Calculated properties

DFT-PBEsol gives antimony on the bismuth site in BiIn2Pt9 (space group P4/mmm, tetragonal) (1 of 4 replaced) a ΔE_sub of -0.70 eV. DFT (r2SCAN) gives Ti2ZnLa2O8 (space group P-4m2, tetragonal) a mean on-site interatomic force constant (IFC) for La of 207 N/m, a mean on-site interatomic force constant (IFC) for Zn of 122 N/m, a mean on-site interatomic force constant (IFC) for Ti of 437 N/m and a mean on-site interatomic force constant (IFC) for O of 184 N/m. DFT (r2SCAN) gives Zn5Pd6Fe (space group C2/m, monoclinic) a minimum Pd–Zn interatomic distance of 2.62 Å and a minimum Fe–Pd interatomic distance of 2.64 Å. DFT (r2SCAN) gives a random alloy of Ca3.75Sr1.25Si3 (space group I4/mcm) an E_mix of 12.4 meV atom⁻¹, an interaction parameter of mixing Ω_mix of 0.105 eV per shared site, a mass density of 2.53 g cm⁻³ and a (V − V_Vegard)/V_Vegard of 0.1 %. hybrid DFT (HSE06) gives PbCeWO6 (space group P-31c) a computed minimum direct energy gap of 2.73 eV, a computed E_g^SOC of 2.53 eV and a computed E_g^dir (with SOC) of 2.59 eV. PBEsol+SOC predicts that FeLuNO (space group P4/mmm, tetragonal) has a total magnetic moment per atom of 0.97 μB/atom. r2SCAN+D3(BJ)-ATM gives ZnCd2C3N6 (space group C2/m) (+1% biaxial strain in the (010) plane) a lowest q = 0 optical phonon frequency ν_opt (minus sign if imaginary) of 84.96 cm-1, an average high-frequency dielectric constant of 4.271 and a n_avg (long-wavelength limit, mean over directions) of 2.067. r2SCAN+rVV10 predicts that amorphous La2O3-Ta2O5-Al2O3-HfO2 (molar ratio 50.5:25.7:14.3:9.5) (remark: a learned potential made the glass; this method failed its lab check; its conductivities tend to be low) has a κ_AF(600 K) of 0.798 W m-1 K-1. DFT (r2SCAN) predicts that Na3TiF7 (space group Cm) has an electron m* at 5° relative to [10−1] of 49 m_e. r2SCAN+rVV10 predicts that ZrPm3Li3Se8 (space group R-3m, rhombohedral) (remark: 4f levels left out) has an energy above hull (E_hull) of 23 meV atom⁻¹ and a mass density of 5.23 g cm⁻³. r2SCAN+U predicts that AmU2O6 (space group P2, monoclinic) has an Am-projected spin moment magnitude from a calculation with spin-orbit coupling of 5.23 μ_B and a net spin moment with SOC of 8.65 μB per formula unit. HSE06 with spin–orbit coupling predicts that conduction electrons in V2ZnO6 (space group P-1, triclinic) has a maximum S²σ/τ at 300 K of 11 ×10¹⁰ W/(m K² s), a maximum S²σ/τ at 600 K of 20 ×10¹⁰ W/(m K² s) and a maximum S²σ/τ at 900 K of 23 ×10¹⁰ W/(m K² s). rSCAN gives SnAu3 (space group Pmmn, orthorhombic) a computed energy gap of 0.00 eV. DFT (r2SCAN) gives SnAg2SiS4 (space group Pmn2_1, orthorhombic) a number of electrons in occupied 4d states per Ag atom of 9.9, an occupied Ag 4d band centre relative to the VBM of -3.07 eV, a number of electrons in occupied 5s states per Sn atom of 1.8, an occupied Sn 5s band centre relative to the VBM of -5.44 eV, a number of electrons in occupied 5p states per Sn atom of 1.7 and a number of electrons in occupied 3p states per Si atom of 2.2. r2SCAN with HSE06 band edges predicts that GaN(000-1) contacted by HfAl3 (remark: this method failed its lab check) has an electron Schottky barrier of 0.42 eV and a hole Schottky barrier of 2.73 eV. PBEsol with spin–orbit coupling predicts that AlPtZr (space group P-62m, hexagonal) has a superconducting gap Δ of 0.33 meV, a superconducting gap spread of 66 %, a London length λ_L of 89 nm, a superconducting coherence length of 110 nm, a Sommerfeld constant γ including the electron-phonon factor (1 + λ) of 7.3 mJ/(K² mol of formula units) and a N_↑(E_F) + N_↓(E_F) of 0.64 per eV per atom. DFT (LDA) predicts that a neutral vacant arsenic site in Al3GaP2As2 (space group Amm2, orthorhombic) (cell size N_atoms = 32) (remark: doubtful) has a net spin magnetization integrated over the cell of 0.444 μ_B and a maximum atom-resolved spin moment of 0.101 μ_B. DFT (r2SCAN) gives YCd4O(BO3)3 (space group Cm) a cohesive energy E_coh of 5.32 eV per atom. hybrid DFT (HSE06) predicts that Mo3Li3Na4O12Cl (space group P-43n, cubic) has a computed energy gap of 6.22 eV. r2SCAN with spin–orbit coupling predicts that holes in CoPSe (space group Pbca, orthorhombic) (remark: The undoped crystal's own electrons and holes change the coefficient by 10 μV/K or more up to 10¹⁹ per cm³ at 900 K, and the second set's often at heavier doping and lower temperature too. Those values hang on the gap, and on giving electrons and holes the same relaxation time. r2SCAN usually makes a gap too narrow) has a Seebeck coefficient S at T = 300 K and doping concentration 1e+18 cm⁻³ of 544 μV K⁻¹, a Seebeck coefficient S at T = 300 K and doping concentration 1e+19 cm⁻³ of 347 μV K⁻¹, a Seebeck coefficient S at T = 300 K and doping concentration 1e+20 cm⁻³ of 164 μV K⁻¹ and a Seebeck coefficient S at T = 300 K and doping concentration 1e+21 cm⁻³ of 58 μV K⁻¹. r2SCAN+D3(BJ)-ATM gives VCa2O4 (space group Fd-3m, cubic) a volume of 13.1 A^3/atom. DFT-PBEsol gives Mg2ZnO3 (space group Cc) (-1.2% biaxial strain in the (001) plane) a computed direct band gap of 2.430 eV. DFT (r2SCAN) gives ZrRuC (space group P-62m) a bulk modulus K of 260 GPa. r2SCAN+U+rVV10 gives CrP2O6 (space group I4/mmm) a mass density of 2.49 g cm⁻³ and a ΔE vs. competing phases of 175 meV atom⁻¹. DFT-PBEsol predicts that boron on the zinc site (site 1 of 3) in Zn3CdSe4 (space group Cm, monoclinic) (1 of 12 replaced) has a ΔE_sub of 3.18 eV. DFT-PBEsol gives SrBa2As2 (space group P-3m1, trigonal) a stiffness matrix element C44 of 19.00 GPa, a highest zone-center phonon frequency of the computed cell of 144.2 cm-1, an energy of mixing ΔE_mix (reference states: Sr3As2 and Ba3As2, both in space group P-3m1) of 26.96 meV atom⁻¹, a VRH Poisson's ratio of 0.326, a longitudinal wave velocity of the polycrystalline aggregate of 3.280 km/s and a v_t (polycrystal) of 1.666 km/s. r2SCAN with HSE06 band edges gives a vacant aluminum site in Al2Ca3As4 (space group C2/c, monoclinic) (at the allowed chemical potentials that minimize its formation energy) (remark: further charges may be stable) an energy of defect formation with the Fermi level at the gap centre of 0.90 eV. DFT (r2SCAN) predicts that AlCuNi (131) (space group Cmcm, orthorhombic) (spin polarization neglected) has a surface energy γ of 1.79 J/m². r2SCAN with spin–orbit coupling predicts that ZnErAsO (space group P4/nmm, tetragonal) has an undoped Seebeck coefficient α at 900 K (scattering rate ∝ DOS) of 603 μV K⁻¹. r2SCAN+rVV10 predicts that I4/mmm K2HgO2(001) on R-3m CaCN2(01-12) has a work of interfacial separation of 0.35 J/m², a shortest nearest-neighbour distance across the interface of 2.39 Å and an interface dipole (ID) of -1.19 eV. OFR2 predicts that Nb2C (space group P-3m1, trigonal) has a D(E) averaged from about 0.2 eV below to about 0.2 eV above E_F of 0.389 states/eV per atom. r2SCAN+rVV10 predicts that Sr2Sn(OH)8 (space group P21/c) has a shear modulus μ of 20.3 GPa, a modulus of elasticity of 54.5 GPa, a Poisson's ratio of 0.34, a mass density of 3.77 g cm⁻³, a bulk modulus (K) of 56.8 GPa and a universal anisotropy index (5G_V/G_R + K_V/K_R − 6) of 3.0.